## CaWO₄ in No. 141, (101) surface plane, terminated by Ca over 2 O, from the bulk band edges
DFT (r2SCAN) results
conduction band minimum below the vacuum level: 1.77 eV

## Ag3Al4 in R-3m, (11-20) surface, 7.4 Å film
DFT (LDA) results
work function φ: 4.26 eV

## thortveitite-type Y₂Si₂O₇, point defect Al(Si), Δμ at the growth limit of lowest defect ΔHf
r2SCAN with HSE06 band edges results
defect formation energy E^f for a mid-gap Fermi level: 0.22 eV

## Ca₂Pt₂Sn in No. 15
DFT (r2SCAN) results
unscreened free-electron (Drude) plasma energy: 3.53 eV
minimum Drude plasma frequency over polarization directions: 2.61 eV
position of the lowest plasmon resonance: 11.57 eV
localized surface plasmon resonance quality factor −ε1/ε2 at 633 nm: 0.00
solar absorptance at zero transmittance: 47 %
daylight transmittance of a 10 nm film: 31 %

## HfSnO4 in I41md
DFT (r2SCAN) results
E_f: -2.79 eV per atom

## CaFeIrP₂ in No. 119
DFT (r2SCAN) results
Drude plasma energy ħΩ_p: 2.49 eV
vF,rms: 2.58 ×10⁵ m/s
ρ0 × λ: 22.1 ×10⁻¹⁶ Ω m²
minimum plasma energy ħω_p: 2.27 eV
maximum plasma energy ħω_p: 2.89 eV
resistivity scaling figure of merit ρλ for the best axis: 18.2 ×10⁻¹⁶ Ω m²

## LaNiAl₅ in No. 123
DFT (r2SCAN) results
Al 3p orbital occupancy per atom: 2.0
aluminum 3p band centre (filled states only, Fermi level at zero): -3.37 eV

## Mn₀.₇₃₃Ga₀.₂₆₇Ni in No. 221, random substitutional alloy
DFT (r2SCAN) results
remark: The cell didn't keep the structure that is given, since it was strained by 5%, so its values are those of a distorted form
average Mn–Ni bond length: 2.52 Å
average Ga–Ni bond length: 2.51 Å

## Pb₂B₂O₅ in No. 1, point defect C(O), 1a site at (0.9, 0.43, 0.41)
hybrid DFT (HSE06) results
remark: further charges may be stable
(3+/4+) CTL above the VBM: 1.68 eV
(3+/4+) CTL below the CBM: 2.09 eV
(1+/3+) CTL above the VBM: 2.12 eV
(1+/3+) CTL below the CBM: 1.64 eV
(0/1+) CTL above the VBM: 2.21 eV
(0/1+) CTL below the CBM: 1.56 eV

## SrMgPt₂Ga in No. 119
DFT (r2SCAN) results
minimum magnesium–platinum bond distance d_min: 2.61 Å
minimum platinum–gallium bond distance d_min: 2.61 Å
minimum strontium–platinum bond distance d_min: 3.27 Å

## LaAg₂BiO₂S₂ in No. 99
DFT (r2SCAN) results
remark: signs depend on the cell's orientation
r51^ion: -50.5 pm/V
r13^ion: -1.50 pm/V
r33^ion: 0.73 pm/V

## YAu₂Al in No. 194
DFT (r2SCAN) results
bulk modulus B0: 113 GPa

## InGaAlP₂As in No. 8
SevenNet-l3i5+D3(BJ) (machine-learned potential) results
vL (polycrystal): 5.162 km s⁻¹
transverse acoustic velocity vT in polycrystalline form: 2.817 km s⁻¹
Debye temperature (elastic): 330.7 K

## Pd₂Zn in No. 62
DFT (r2SCAN) results
lowest principal value of ρe-ph at room temperature from r2SCAN with any correction for spin-orbit interaction: 4.99 μΩ cm

## Cu(100)–single-layer MoSSe (S side down) interface
r2SCAN+rVV10 results
unrelaxed work of separation W_sep: 1.127 J/m^2
height of the monolayer above the substrate surface: 2.232 Å
WF of the contact: 4.677 eV
vacuum-level shift ΔE_vac upon sheet adsorption: -0.519 eV

## rhombohedral CaPtF₆(011̄2)/monoclinic HfZrO₄(102) [ferroelectric hafnia (210)]
r2SCAN+rVV10 with HSE06 band edges results
valence band offset (film relative to the substrate): -1.19 eV
conduction band offset (film relative to the substrate): -2.27 eV

## C₂As₂F₁₂N₂Te₄ in No. 14, pressurized to 4 GPa
BEEF-vdW results
atomic volume: 17.0 Å³ per atom

## Tl₂HfBr₄Cl₂ in No. 12
hybrid DFT (HSE06) results
calculated bandgap: 4.14 eV

## Ba₅Co₅O₁₄ in No. 5
r2SCAN+U results
bulk-to-shear modulus ratio: 1.98
speed of sound (longitudinal): 5.46 km s⁻¹
speed of sound (transverse waves): 3.00 km s⁻¹
average speed of sound: 3.35 km s⁻¹
Debye temperature θD: 416 K
minimum phonon thermal conductivity: 1.1 W/m·K

## C4H10N2O10Zn in C2/c
r2SCAN + SOC results
valence-band spin splitting: 0.00 meV
VB spin-splitting coefficient α: 0.00 eV Å
conduction-band spin splitting: 0.00 meV
coefficient α of the linear-in-k spin splitting in the conduction band: 0.00 eV Å

## HgAlPSe in R3m
DFT (PBEsol) results
atomic volume: 23.9 Å³ per atom

## AgMn4S8 in F-43m
DFT (r2SCAN) results
g(EF): 0.33 per eV per atom

## Cs4Pr3DyS8 in R-3m
r2SCAN+rVV10 results
remark: 4f levels left out
calculated bandgap: 2.38 eV

## Cd₂FeGeO₄ in No. 1
r2SCAN+U results
hole effective mass mh* at 19° to the [11̄1] axis: 1.2 m_e
hole effective mass mh* at 5° to the [11̄1̄] axis: 2.1 m_e
hole effective mass mh* at 18° to the [110] axis: 7.1 m_e